{"compound": "orthorhombic AcBiSc14Te14", "space_group": "Cmcm, #63", "method": "r2SCAN+rVV10", "density ρ [g/cc]": 5.96, "energy above the lowest-energy combination of other phases [meV/atom]": 37, "cohesive energy of the solid [eV atom⁻¹]": 4.65, "density of states at the Fermi energy [per eV per atom]": 0.61}